Calculated properties

Calculations on La4CuO7 (#12) (under 10 GPa) with PBEsol+DMFT yield an electronic specific heat coefficient C_el/T of 2.42 mJ/(mol K²).

Calculations on WMo2CrC4 (#25) with PBEsol+DMFT yield an electronic specific heat coefficient C_el/T of 4.880 mJ/(mol K²).